1. Gd2CuO4 (I4/mmm): r2SCAN meta-GGA strain at ultimate tensile strength (UTS) 32 %, ideal tensile strength in the [001] direction 36.3 GPa